Simulation summary

Compound	Space group	Method	Result
Pb3SnS4	R-3m	PET-MAD-S 1.6 (machine-learned potential)	unit cell volume (hexagonal axes) 631.2 Å³; number of formula units Z 3
Sr2Pt3ZnGe4	P-4m2	HSE06	unit cell volume (Z = 1) 197.5 Å³
SrSnSe3	Pnma	PBE	unit cell volume 567.5 Å³; number of formula units Z 4
AgHgAl2SbTe3	Pmm2	r2SCAN	unit cell volume (Z = 1) 251.8 Å³
delafossite CoPdO2	R-3m	B3LYP	unit cell volume (hexagonal axes, Z = 3) 127.0 Å³; volume per atom 10.58 Å³
Au3In3N2Bi2	P4mm	PBEsol	unit cell volume 205.9 Å³; number of atoms in the cell 10
Li2SbVO6	R-3	PBEsol	unit cell volume (hexagonal axes, 30 atoms) 293.2 Å³; volume per atom 9.774 Å³
CoRh	P-6m2	SevenNet-0 (machine-learned potential)	unit cell volume 25.22 Å³; number of atoms in the cell 2; volume per atom 12.61 Å³
KHS	P21/m	HSEsol	unit cell volume (6 atoms) 134.7 Å³
Hf3ScBi2As2	P3m1	PBEsol	unit cell volume (Z = 1) 176.5 Å³
MgS	P3m1	PBEsol	unit cell volume (Z = 10) 450.6 Å³
Au7Ge	Fm-3m	PET-OMAD-S (machine-learned potential)	unit cell volume (Z = 4) 546.3 Å³
RbMnF4	C2/c	r2SCAN	unit cell volume (Z = 4) 366.0 Å³
ordered Ga0.5Al0.5N	P-3m1	HSE06+D3	unit cell volume 82.94 Å³; number of atoms in the cell 8
Pd4Ag3	C2/m	EAM (force field)	unit cell volume 217.5 Å³; number of formula units Z 2
Y2CuGa12	P4/nbm	r2SCAN	unit cell volume 548.7 Å³; number of formula units Z 2
Mg2Cd3S3Te2	R3m	PET-OMAD-S (machine-learned potential)	unit cell volume (hexagonal axes) 827.7 Å³; number of formula units Z 3
MgTiN2	R-3m	r2SCAN+D3(BJ)	unit cell volume (hexagonal axes) 115.6 Å³; number of atoms in the cell 12
Hf4C3N	Cmmm	TM	unit cell volume 193.4 Å³; number of formula units Z 2; volume per atom 12.09 Å³
B2NAs	R3m	PBEsol	unit cell volume (hexagonal axes) 116.3 Å³; number of atoms in the cell 12; volume per atom 9.692 Å³
YAu2	I4/mmm	r2SCANh	unit cell volume (6 atoms) 124.7 Å³; volume per atom 20.78 Å³
LaCu2InO4	C2/m	r2SCAN	unit cell volume (16 atoms) 254.5 Å³
VO2	Pa-3	PBE	unit cell volume 110.3 Å³; number of atoms in the cell 12; volume per atom 9.190 Å³
Ti3HfCN3	R3m	PET-MAD-S 1.6 (machine-learned potential)	unit cell volume (hexagonal axes) 246.6 Å³; number of atoms in the cell 24